DFT results

Crystal & Space group & Functional & Result \\
\hline
LB4 (Li2B4O7) & #110 & PBE0 & unit cell volume (104 atoms) 962.0 Å³; volume per atom 9.250 Å³ \\
IrRhGdSi2 & #129 & r²SCAN & cell volume V (Z = 2) 165.0 Å³ \\